At the r²SCAN+U level, MnCr$_{2}$VO$_{8}$ in Imm2, No. 44 shows a largest atomic moment of 2.67 μB, a magnetisation of 0.81 T, a size of the spin polarisation at Fermi level of 100 % and a lead of parallel spins over the best other order of 11 meV per magnetic atom.
At the r²SCAN+rVV10 level, LiAsH$_{2}$ in P$\bar{4}$2$_{1}$m, No. 113 shows a calculated least direct gap of 3.06 eV.